Computed values

formula  symmetry  method  volume per atom [A^3/atom]
Ba4SrPbN2Bi2  No. 65  AM05  31.2
Ba5Hg2C  No. 139  r²SCAN  39.1